Simulation summary

HSE06 run on substitutional C on the Si site at the NiSi(010)/Si(001) interface, 1.69 x 10^14 cm^-2 (remark: another sort of site lies lower; an idealized interface; the same calculation in r2SCAN failed its lab check) finished: solute segregation energy ΔE_seg referenced to a bulk-like site in Si = -0.82 eV, bulk-to-interface segregation energy ΔE_seg (NiSi bulk reference) = -2.89 eV, relative solute energy in bulk NiSi (solute in bulk Si taken as zero) = 2.07 eV, electron Schottky barrier height shift, doped minus undoped = 0.01 eV
HSE06 run on substitutional Zn on the Ga site at the Pd(001)/GaAs(001) interface, 1.56 x 10^14 cm^-2 (remark: the reference site may not be converged; an idealized interface; the same calculation in r2SCAN failed its lab check on Si and Ge) finished: bulk-to-interface segregation energy ΔE_seg (GaAs bulk reference) = -0.55 eV